{"formula": "TiVIr6", "sg": "P-6m2", "case": "at 10 GPa", "xc": "r2SCAN", "density of states within about 0.2 eV of the Fermi level [states/eV per atom]": 0.505}
{"formula": "Sn2Si3", "sg": "R3m", "xc": "r2SCAN", "volume [Å³ per atom]": 26}
{"formula": "Sr5Ge2Si", "sg": "I4/mcm", "xc": "r2SCAN", "wavelength (dip in reflectance) [nm]": 720, "reflectance (dip in reflectance) [%]": 36}
{"formula": "In4SbS8", "sg": "Cm", "xc": "r2SCAN", "density [g/cm³]": 3.85, "energy above competing phases [meV/atom]": 103, "cohesive energy [eV/atom]": 3.30, "states at Fermi level [per eV per atom]": 0.18}
{"formula": "IrAsTe", "sg": "Pmn21", "case": "-2% biaxial strain in the (100) plane", "xc": "HSE06", "theoretical band gap [eV]": 0.9}
{"formula": "InGeSbO6", "sg": "P42nm", "case": "at 600 K", "xc": "r2SCAN", "cubic forces at classical thermal displacements percent of harmonic": 18, "four phonon percent of heat carrying phonons scattering": 6, "tunnelling percent of conductivity": 8}
{"formula": "BaGeAs2O8", "sg": "C2/m", "xc": "HSE06", "formation energy [eV per atom]": -1.8}
{"formula": "In2Mo3O12 (indium(III) molybdate)", "sg": "C2/c", "xc": "HSE06", "theoretical band gap [eV]": 4.4}
{"formula": "CaIn2O4 (calcium indium oxide)", "sg": "Pnma", "xc": "r2SCAN", "electron Frohlich coupling": 1.59, "electron polaron binding [meV]": 91, "electron polaron mass [m_e]": 0.38, "mean longitudinal polar phonon [meV]": 56}
{"formula": "Mg2VSbO6", "sg": "R3", "xc": "r2SCAN", "electron mass (in the ab plane) [m_e]": 7.7, "electron mass (along c) [m_e]": 16}
{"formula": "MnAlGe (manganese aluminum germanide)", "sg": "I4mm", "case": "on the lattice of MnAlSi", "xc": "PBEsol", "lowest optical phonon at the zone centre (negative if imaginary) [cm⁻¹]": 263.2}
{"formula": "NiCo4Ge2", "sg": "R-3m", "case": "+1.5% biaxial strain in the (0001) plane", "xc": "HSE06", "density of states within about 0.2 eV of the Fermi level [states/eV per atom]": 0.445, "spin polarisation near the Fermi level [%]": -48.78, "largest spin moment on one atom [μB]": 1.632}
{"formula": "CuSe2O5", "sg": "P21/c", "xc": "r²SCAN+U", "formation energy [eV per atom]": -0.9}
{"formula": "Ca2ZnO3", "sg": "Cmc21", "xc": "r2SCAN", "refractive indices for light polarised (along a)": 1.849, "refractive indices for light polarised (along b)": 1.834, "refractive indices for light polarised (along c)": 1.854}
{"formula": "BaMnAs2O8", "sg": "C2/m", "xc": "PBEsol", "remark": "not the ground state", "theoretical band gap [eV]": 0.7}
{"formula": "CaYO(BO3)", "sg": "Pnma", "xc": "r2SCAN", "shear modulus [GPa]": 50.1, "Young's modulus [GPa]": 129, "Poisson ratio": 0.29, "density [g/cm³]": 3.77, "hydrostatic bulk modulus [GPa]": 100, "universal anisotropy index": 0.60}
{"formula": "ScAlCO", "sg": "P63mc", "xc": "MACE-MPA-0 (machine-learned potential)", "formation energy [eV per atom]": -1.8}
{"formula": "(1 0 3)-oriented CeCo2Ge2 surface", "sg": "I4/mmm", "case": "terminated by Co over Ge", "xc": "r2SCAN", "tensile surface stress averaged over directions [N/m]": 0.8}
{"formula": "K2BeF4 (dipotassium tetrafluoroberyllate)", "sg": "Pnma", "xc": "r2SCAN", "vibrational free energy (50 K) [meV/atom]": 55, "vibrational free energy (100 K) [meV/atom]": 52, "vibrational free energy (200 K) [meV/atom]": 36, "vibrational free energy (298 K) [meV/atom]": 12, "vibrational free energy (600 K) [meV/atom]": -100, "vibrational free energy (1000 K) [meV/atom]": -304}
{"formula": "NdOs4P12", "sg": "Im-3", "xc": "r2SCAN", "electrons per atom (filled shells, Nd 5d)": 2.1, "band centre from the Fermi level (filled shells, Nd 5d) [eV]": -3.88, "electrons per atom (filled shells, Os 5d)": 7.2, "band centre from the Fermi level (filled shells, Os 5d) [eV]": -2.44, "electrons per atom (filled shells, P 3p)": 3.4, "band centre from the Fermi level (filled shells, P 3p) [eV]": -3.92}
{"formula": "KIn5Br6", "sg": "C2/m", "xc": "HSE06", "theoretical least direct gap [eV]": 2.17, "theoretical band gap with spin-orbit coupling [eV]": 2.13}
{"formula": "Cs2Se3", "sg": "Cmc21", "case": "at 300 K", "xc": "r²SCAN+rVV10", "lattice thermal conductivity [W/(m K)]": 0.55, "isotopically pure lattice thermal conductivity [W/(m K)]": 0.55, "lattice thermal conductivity in 100 nm grains [W/(m K)]": 0.46, "lattice thermal diffusivity [mm²/s]": 0.50, "isochoric heat capacity [MJ/(m³ K)]": 1.09, "heat capacity weighted anharmonic linewidth percent of frequency": 4.9}
{"formula": "Rh5Ga6", "sg": "Immm", "case": "(100) surface", "xc": "r2SCAN", "work function [eV]": 4.8}
{"formula": "Ag7S2ClF2", "sg": "Imm2", "xc": "r2SCAN", "electron mass (along c) [m_e]": 0.26, "electron mass (along a) [m_e]": 0.28, "electron mass (along b) [m_e]": 0.74}